Computed values

[HSE06] monoclinic C6H3Cl2OTl in P2_1/c, F at the O position: transition level above valence band (+1/-1) = 1.99 eV, transition level below conduction band (+1/-1) = 1.79 eV
[r2SCAN] tetragonal PtMn2Ti3 in P4/mmm: mean Bader basin volume (Ti) = 9.7 Å³, mean Bader basin volume (Mn) = 16.3 Å³, mean Bader basin volume (Pt) = 21.3 Å³
[r2SCAN + SOC] monoclinic palladium selenite in C2/m (remark: The undoped crystal's own electrons and holes change the coefficient by 10 μV/K or more up to 10¹⁸ per cm³ at 600 K and up to 10¹⁹ at 900 K, and the second set's often at heavier doping and lower temperature too. Those values, of which some even have their sign reversed, hang on the gap, and on giving electrons and holes the same relaxation time. r2SCAN usually makes a gap too narrow. HSE06 gives these bands a gap of 2.18 eV): undoped conductivity over relaxation time (best conducting, 600 K) = 0.017 ×10¹⁸ per Ω m s, undoped conductivity over relaxation time (best conducting, 900 K) = 0.28 ×10¹⁸ per Ω m s, undoped conductivity over relaxation time (second, 600 K) = 0.014 ×10¹⁸ per Ω m s, undoped conductivity over relaxation time (second, 900 K) = 0.23 ×10¹⁸ per Ω m s, undoped conductivity over relaxation time (third, 600 K) = 0.0017 ×10¹⁸ per Ω m s, undoped conductivity over relaxation time (third, 900 K) = 0.025 ×10¹⁸ per Ω m s
[r2SCAN] Ba2PdZn6Al in R-3m: formation energy = -0.3 eV/atom
[r2SCAN with HSE06 band edges] bixbyite indium oxide, Co at the In position, site 8a at 0 0 0, in the growth that favours it most (remark: further charges may be stable): formation energy with Fermi level in mid gap = 0.78 eV
[BLYP] cubic Cu4PtNb in F-43m, +3.6% biaxial strain in the (001) plane, other dimensions held: calculated band gap = 0.0 eV
[r2SCAN+rVV10] amorphous Si65Mg35 oxynitride with 56% N (remark: a learned potential made the glass; this method failed its lab check; its conductivities tend to be low): Allen-Feldman thermal conductivity (600 K) = 1.52 W/(m K)
[MACE-MPA-0 (machine-learned potential)] tetragonal NiTa4 in I4/m: formation energy = 0.0 eV/atom
[r2SCAN] trigonal Al2Rb2Sb2O7 in P-3m1: mean Bader basin volume (Rb) = 25.1 Å³, mean Bader basin volume (Al) = 3.6 Å³, mean Bader basin volume (Sb) = 25.6 Å³, mean Bader basin volume (O) = 18.0 Å³
[r2SCAN] cubic RuFeMnGe in F-43m: colour CIELAB (L*) = 76, colour CIELAB (a*) = 1, colour CIELAB (b*) = -3, colour CIELAB (C*) = 3
[r2SCAN] rhombohedral Ga5Ba6N(10-11) slab in R-3c, outermost layer a half layer of N, subsurface Ga: tensile surface stress averaged over directions = 0.3 N/m
[r2SCAN] triclinic Fe2Sc3Ge4 in P-1: log moment slope with log volume = 0.95, hydrostatic bulk modulus = 97.9 GPa
[r2SCAN] triclinic ReNa4O5 in P-1: effective density of valence states at 300 K = 8.7e+20 per cm³, distance to the next valence band of its spin = 0.17 eV, distance to the valence top of the other spin = 2.56 eV
[HSE06] orthorhombic PdY2Te3 in Pnma: calculated band gap = 0.6 eV
[r2SCAN] cubic Ti8ON7 in Fm-3m: highest mode slope = 2.9 cm-1/GPa, highest mode Gruneisen parameter = 1.21, least Gruneisen parameter of modes from 50 cm-1 = 0.98, bulk modulus = 283 GPa
[r2SCAN+rVV10 with HSE06 band edges] triclinic C18H12Lu2O14 in P-1, C vacancy defect, site 2i at 0.13 0.45 0.08 (remark: further charges may be stable): zero phonon line (electron capture at charge +1) = 3.87 eV, relaxation energy (electron capture at charge +1) = 0.47 eV, mean phonon energy (electron capture at charge +1) = 131 meV, classical barrier to nonradiative capture (electron capture at charge +1) = 6.11 eV, emission peak if radiative (electron capture at charge +1) = 3.40 eV, emission width at 300 K (electron capture at charge +1) = 0.59 eV